Computed values

r2SCAN+SOC run on monoclinic Hg₃AsClI₂ (Pm, monoclinic) finished: unit cell volume (7 atoms) = 234.7 Å³
r²SCAN run on layered perovskite NaLaTiO₄ finished: volume of the conventional unit cell (14 atoms) = 185.1 Å³
vdW-DF2 run on tetragonal barium manganese arsenide (I4/mmm, tetragonal) finished: unit cell volume = 245.8 Å³, number of formula units Z = 2, volume per atom = 24.58 Å³
HSE06 run on ZnBe2N2 (P-3m1) finished: volume of the unit cell (10 atoms) = 83.10 Å³
HSE06 run on cubic Ru₂AlSi (Fm-3m, cubic) finished: volume of the conventional unit cell = 200.0 Å³, number of atoms in the cell = 16
rev-vdW-DF2 run on β-InSe (P63/mmc) finished: volume of the unit cell = 244.8 Å³, number of atoms in the cell = 8
PET-OMat-S (machine-learned potential) run on monoclinic Cd₃Zn₂Se₃TeS (Cm, monoclinic) finished: cell volume V = 551.1 Å³, number of formula units Z = 2
r2SCAN+rVV10 run on tetragonal cesium tetrafluoroargentate(III) (I4/mcm, tetragonal) finished: volume of the unit cell = 467.8 Å³, number of atoms in the cell = 24